With PBE, we obtain for orthorhombic GdPdSn (No. 62) a largest site-resolved magnetic moment of 6.96 μB, a saturation magnetisation μ_0M_s of 0.00 T, a magnitude of the spin polarization at the Fermi level of 0.0 % and an energy advantage of parallel spin alignment over the best alternative arrangement of -4 meV per magnetic atom.
Calculations on rhombohedral LaNi8 (No. 166) with r2SCAN yield a largest site-resolved magnetic moment of 0.93 μB, a saturation magnetisation μ_0M_s of 0.41 T, a magnitude of the spin polarization at the Fermi level of 64 % and an energy advantage of parallel spin alignment over the best alternative arrangement of 18 meV per magnetic atom.
Calculations on orthorhombic Cl4Re (No. 18) with r2SCAN+rVV10 yield a largest site-resolved magnetic moment of 1.59 μB, a saturation magnetisation μ_0M_s of 0.00 T and an energy advantage of parallel spin alignment over the best alternative arrangement of -50 meV per magnetic atom.
Calculations on tetragonal FeRh3 (No. 139) with r2SCAN yield a largest site-resolved magnetic moment of 3.37 μB, a saturation magnetisation μ_0M_s of 0.00 T, a magnitude of the spin polarization at the Fermi level of 0.0 % and an energy advantage of parallel spin alignment over the best alternative arrangement of -40 meV per magnetic atom.